Simulation summary

Np2Co2In intermetallic (P4/mbm, no. 127) was studied in r²SCAN, where its electrons per atom (filled shells, Np 6d) equals 2.8, its band centre from the Fermi level (filled shells, Np 6d) equals -2.42 eV, its electrons per atom (filled shells, Np 5f) equals 4.0, its band centre from the Fermi level (filled shells, Np 5f) equals -0.99 eV, its electrons per atom (filled shells, Co 3d) equals 7.7 and its band centre from the Fermi level (filled shells, Co 3d) equals -2.14 eV.